{"compound": "La2ZrScGe2", "space_group": "Immm", "system": "at 8 GPa", "method": "r2SCAN", "lowest optical-branch frequency at the BZ center (negative for an imaginary mode) [cm^-1]": 68.60}